DFT-r2SCAN gives hexagonal Zr2V3Bi intermetallic (space group P6_3/mmc) a conventional cell volume (12 atoms) of 226.7 Å³.

DFT-r2SCAN gives Cs3TaSe4 (space group I-42m) a cell volume V of 822.7 Å³ and a number of formula units Z of 2.